DFT-r2SCAN gives RhCo2Ni (P3m1) (remark: another spin order may be lower) a total spin moment per formula unit of 5.05 μB.
DFT-PBEsol predicts that VMo$_2$MnB$_8$ (R3m) has a total spin moment per formula unit of 1.67 μB.
DFT-r2SCAN predicts that Ba$_2$V$_2$O$_5$ (P4/mmm) has a total spin moment per formula unit of 0.00 μB.
DFT-r2SCAN predicts that Na3Li3MnO4 (P63mc) (remark: another spin order may be lower) has a total spin moment per formula unit of 5.00 μB.
DFT-PBE gives Na$_4$I$_3$Br (Cmcm) a total spin moment per formula unit of 0.00 μB.
DFT-PBE gives BaSc$_3$Sb$_2$ (P4/nmm) a total spin moment per formula unit of 0.00 μB.
r2SCAN+U predicts that MnFeF$_5$ (C2/c) has a total spin moment per formula unit of 0.00 μB.
DFT-PBE gives TiB (Pnma) a total spin moment per formula unit of 0.00 μB.